compound, symmetry, method, remark, result
monoclinic Ti₃GeO₇, P2₁/m, DFT-r2SCAN, -, convex hull distance ΔE_hull 79 meV/atom; cohesive energy 6.33 eV per atom; mass density 4.21 g/cc
half-Heusler HfPtGe, -, DFT-r2SCAN, -, convex hull distance ΔE_hull 0.0 meV/atom; cohesive energy 6.38 eV per atom; mass density 12.82 g/cc; ΔE_f with SOC -1.072 eV per atom
double perovskite Sr₂InReO₆, -, DFT-r2SCAN, -, convex hull distance ΔE_hull 37 meV/atom; cohesive energy 5.45 eV per atom; mass density 7.20 g/cc; ΔE_f with SOC -2.385 eV per atom
trigonal BiZrSbO₆, P-31c, DFT-r2SCAN, -, convex hull distance ΔE_hull 89 meV/atom; cohesive energy 5.23 eV per atom; mass density 6.86 g/cc; ΔE_f with SOC -2.103 eV per atom
monoclinic LiY₂AgTe₄, P2/m, r2SCAN+rVV10, -, convex hull distance ΔE_hull 33 meV/atom; cohesive energy 4.21 eV per atom; mass density 5.82 g/cc; ΔE_f with SOC -1.266 eV per atom
hexagonal HoHSe, P-6m2, DFT-r2SCAN, 4f levels left out, convex hull distance ΔE_hull 0.0 meV/atom; mass density 8.36 g/cc
rhombohedral Ag₅Br₄F, R3m, r2SCAN+rVV10, -, convex hull distance ΔE_hull 115 meV/atom; cohesive energy 2.73 eV per atom; mass density 5.50 g/cc
LiMgCoF6, P42nm, r2SCAN+U, -, convex hull distance ΔE_hull 5 meV/atom; mass density 3.56 g/cc
trigonal AlTiTaO₆, P-31c, DFT-r2SCAN, -, convex hull distance ΔE_hull 52 meV/atom; cohesive energy 6.89 eV per atom; mass density 6.46 g/cc; ΔE_f with SOC -3.194 eV per atom
monoclinic K₂FePt₂O₆, C2/m, r2SCAN+U, -, convex hull distance ΔE_hull 39 meV/atom; mass density 6.69 g/cc; ΔE_f with SOC -1.279 eV per atom
LiBi3O4Br2, Amm2, DFT-r2SCAN, -, convex hull distance ΔE_hull 0.0 meV/atom; cohesive energy 3.69 eV per atom; mass density 7.42 g/cc; ΔE_f with SOC -1.309 eV per atom
monoclinic Cs₃YAc₂O₆, C2/m, DFT-r2SCAN, -, convex hull distance ΔE_hull 15 meV/atom; cohesive energy 5.29 eV per atom; mass density 6.74 g/cc; ΔE_f with SOC -2.771 eV per atom
monoclinic Tl₂HgAuCl₆, C2/m, r2SCAN+rVV10, -, convex hull distance ΔE_hull 45 meV/atom; cohesive energy 2.58 eV per atom; mass density 6.00 g/cc; ΔE_f with SOC -0.827 eV per atom
triclinic Na₂AgCdBr₆, P1, r2SCAN+rVV10, -, convex hull distance ΔE_hull 57 meV/atom; cohesive energy 2.64 eV per atom; mass density 4.40 g/cc
monoclinic LiTl₂UCl₆, P2₁/c, r2SCAN+U, -, convex hull distance ΔE_hull 39 meV/atom; mass density 5.07 g/cc
Ba2V2O7, C2/m, DFT-r2SCAN, -, convex hull distance ΔE_hull 64 meV/atom; cohesive energy 6.01 eV per atom; mass density 4.02 g/cc